{"compound": "orthorhombic VWC", "space_group": "Pmn21", "method": "PET-OMat-S (machine-learned potential)", "unit cell volume (6 atoms) [Å³]": 70.65, "volume per atom [Å³]": 11.78}
{"compound": "tetragonal Sc4RuZn", "space_group": "P4/mmm", "method": "DFT (PBEsol)", "unit cell volume [Å³]": 117.8, "number of formula units Z": 1, "volume per atom [Å³]": 19.63}